First-principles data

crystal; symmetry; method; result
Rh6PbGe3Sb; #187; DFT (r2SCAN); "cell volume 178.5 Å³; number of formula units Z 1"
LuC8; P6/mmm; DFT (r2SCAN); cell volume (9 atoms) 89.64 Å³
Zn3CdO2S2; C2; DFT-PBEsol; "cell volume 257.8 Å³; number of formula units Z 2"
YBi2SbTe6; F222; r²SCAN+rVV10; cell volume (Z = 8) 2856 Å³